Computed values

compound	space group	system	theory	result
Sr4AsPCl2	P2/m	-	r2SCAN+rVV10	closest Sr–P contact distance 2.99 Å; closest Sr–As contact distance 3.02 Å; closest Sr–Cl contact distance 3.20 Å
monoclinic indium niobate	-	Ge substituting for Nb, 1 in every 4 substituted	r²SCAN	calculated largest energy gap near the Fermi level 3.375 eV; calculated HOMO-LUMO gap 0.025 eV
BaSn2O3 (barium tin oxide)	C2	-	r²SCAN	highest phonon frequency ω_max 695 cm-1; maximum longitudinal phonon frequency at the Gamma point 695 cm-1; phonon band center 245 cm-1; Debye temperature Θ_D based on the mean phonon frequency ⟨ω⟩ 470 K; largest gap in the phonon spectrum 63 cm-1; zero-point energy 45.6 meV atom⁻¹
As2S4Sn3Te2	R-3m	-	r2SCAN+rVV10	energy above the hull (EAH) 87 meV atom⁻¹; E_coh per atom 3.33 eV per atom; calculated density 5.42 g/cm3; energy of formation including the spin-orbit interaction -0.243 eV per atom
B7CsLi4Na2O14	P-1	-	r²SCAN	number of 5p electrons per cesium atom in filled states 5.9; occupied Cs 5p band centre relative to the VBM -6.70 eV; number of 2p electrons per boron atom in filled states 1.1; occupied B 2p band centre relative to the VBM -4.81 eV; number of 2p electrons per oxygen atom in filled states 5.0; occupied O 2p band centre relative to the VBM -2.65 eV
Hf7ZrN8	P-1	neutral Hf vacancy (site 4 of 4), 32-atom cell, from the pure elements	PET-OMAD-S (machine-learned potential)	defect formation energy 2.29 eV
ScGe3O6H3	R3m	at 1.5 GPa	PBEsol	CBM effective mass 0.74 m₀
SrNi3Pd4O12 (strontium nickel palladium oxide)	Im-3	-	r2SCAN+U	net magnetic moment μ 0.29 Bohr magnetons per atom
C12H10O2PbS2	P21/c	-	r2SCAN+rVV10	χ (monolayer) 3.23 eV; layer thickness between outermost atomic planes 14.46 Å; bulk interlayer spacing 14.85 Å; minimum interatomic separation between neighbouring layers 1.80 Å
CrZrTiO6 (chromium zirconium titanium oxide)	P4_2nm	-	r2SCAN+U shifted to the HSE06 gap	ordinary index n_o at 589 nm (E ⊥ c) 3.20; refractive index for 589 nm light polarised parallel to the c-axis 2.87
lithium antimonate	Pnna	-	r²SCAN	specific heat capacity at constant volume c_V (T = 298 K) 0.513 J g⁻¹ K⁻¹
CaSc3S4 (calcium scandium sulfide)	Cmmm	-	r²SCAN	elastic stiffness constant C44 42.1 GPa; elastic stiffness constant C55 95.6 GPa; elastic stiffness constant C66 42.7 GPa
KNa2RbTe4Zr	P2	-	SG4	cell volume per atom 41.9 A^3/atom
LaMg14Al	Amm2	-	r²SCAN	La 5d PDOS at E_F (states/eV/La atom) 1.01; La 4f PDOS at E_F (states/eV/La atom) 0.083; Al 3p PDOS at E_F (states/eV/Al atom) 0.37
AgAs2MnO7	C2	-	r2SCAN+U	V_zz at the As nucleus 12.0 ×10²¹ V/m²; As-site field-gradient asymmetry parameter 0.72; unsigned quadrupole coupling constant (QCC) of As 90.0 MHz; As NQR frequency ν_NQR (highest line) 48.8 MHz
C12H12N2O2S2	P2_1/c	-	r2SCAN+rVV10 shifted to the HSE06 gap	E_onset (direct absorption, α = 1/μm) 3.85 eV; calculated optical absorption onset relative to E_g 0.02 eV; E_onset (direct absorption, α = 10/μm) 3.90 eV; optical absorption coefficient for vertical transitions at a wavelength of 589 nm 0.00 per μm; limiting efficiency of a 0.5-micrometre-thick solar cell based on the direct absorption spectrum 0.2 %